Calculated properties

1. LaNiRhSn₂ [P4/nmm]: DFT (r2SCAN) E_hull 36 meV atom⁻¹, cohesive energy per atom 4.79 eV atom⁻¹, density of states at the Fermi level 0.68 per eV per atom, band-structure Sommerfeld coefficient γ_band 8.00 mJ/(mol K²), mass density 8.41 g/cm³, heat of formation with spin-orbit effects included -0.676 eV atom⁻¹
2. Ti₆Mn₅Ir [Immm]: DFT (r2SCAN) E_hull 0.0 meV atom⁻¹, cohesive energy per atom 4.60 eV atom⁻¹, density of states at the Fermi level 0.65 per eV per atom, band-structure Sommerfeld coefficient γ_band 18.5 mJ/(mol K²), mass density 7.60 g/cm³, heat of formation with spin-orbit effects included -0.315 eV atom⁻¹
3. PdAgSb4 [P21/c]: DFT (r2SCAN) E_hull 84 meV atom⁻¹, cohesive energy per atom 2.95 eV atom⁻¹, density of states at the Fermi level 0.49 per eV per atom, band-structure Sommerfeld coefficient γ_band 7.02 mJ/(mol K²), mass density 7.93 g/cm³, heat of formation with spin-orbit effects included -0.088 eV atom⁻¹
4. Ag₂AsSe₅ [P1]: r2SCAN+rVV10 E_hull 148 meV atom⁻¹, cohesive energy per atom 2.82 eV atom⁻¹, density of states at the Fermi level 0.45 per eV per atom, band-structure Sommerfeld coefficient γ_band 8.48 mJ/(mol K²), mass density 5.20 g/cm³
5. Ca2ZnGa [Amm2]: DFT (r2SCAN) E_hull 23 meV atom⁻¹, cohesive energy per atom 2.50 eV atom⁻¹, density of states at the Fermi level 0.60 per eV per atom, band-structure Sommerfeld coefficient γ_band 5.64 mJ/(mol K²), mass density 3.47 g/cm³
6. SrCaPt₂Sn₄ [Amm2]: DFT (r2SCAN) E_hull 24 meV atom⁻¹, cohesive energy per atom 4.30 eV atom⁻¹, density of states at the Fermi level 0.29 per eV per atom, band-structure Sommerfeld coefficient γ_band 5.52 mJ/(mol K²), mass density 8.54 g/cm³, heat of formation with spin-orbit effects included -0.752 eV atom⁻¹
7. CrSb₂F [I4/mmm]: DFT (r2SCAN) E_hull 594 meV atom⁻¹, cohesive energy per atom 2.85 eV atom⁻¹, density of states at the Fermi level 0.22 per eV per atom, band-structure Sommerfeld coefficient γ_band 2.04 mJ/(mol K²), mass density 7.15 g/cm³, heat of formation with spin-orbit effects included -0.491 eV atom⁻¹
8. BaAu₄In₄ [P4₂/nmc]: DFT (r2SCAN) E_hull 17 meV atom⁻¹, cohesive energy per atom 3.31 eV atom⁻¹, density of states at the Fermi level 0.43 per eV per atom, band-structure Sommerfeld coefficient γ_band 9.18 mJ/(mol K²), mass density 10.37 g/cm³, heat of formation with spin-orbit effects included -0.508 eV atom⁻¹